HSE gives O5 P1 W1 (space group P2_12_12_1) a maximum magnitude of the atomic-sphere moment μ(W) of 0.58 μB.